First-principles data

glassy HfO2-Al2O3-ZrO2-La2O3 (molar ratio 68.2:9.1:18.2:4.5) / r2SCAN+rVV10 (remark: a learned potential made the glass) / specific mass: 7.71 g/cm³
glassy Ge38S33Se29 / r2SCAN+rVV10 (remark: a learned potential made the glass) / gravimetric density: 3.696 g/cm³ / E: 21.628 GPa / average number of nearest neighbors per atom: 2.733 / average bond length: 2.319 Å / formation energy: -0.224 eV/atom